Computed values

PBEsol predicts that Nb$_4$ZnC$_2$As (P$\bar{6}$m2) has a unit cell volume (8 atoms) of 112.6 Å³ and a volume per atom of 14.08 Å³.

r2SCAN predicts that Ga$_3$AlP$_4$ (I$\bar{4}$2m) has a unit cell volume (16 atoms) of 325.3 Å³ and a volume per atom of 20.33 Å³.